Simulation summary

tetragonal TmMn2Si2C in P4/mmm, #123 by r2SCAN meta-GGA (remark: not an altermagnet) → current spin polarization along the optimal direction 0.00 %, largest altermagnetic splitting between spin-up and spin-down bands 0.00 eV, average AM spin splitting 0.000 eV
trigonal Zn2Mn2Nb2O9 in P-3c1, #165 by r2SCAN+U → current spin polarization along the optimal direction 0.00 %, largest altermagnetic splitting between spin-up and spin-down bands 0.00 eV, average AM spin splitting 0.000 eV, stabilization energy of the best altermagnetic state over the best non-altermagnetic state -36.8 meV per magnetic atom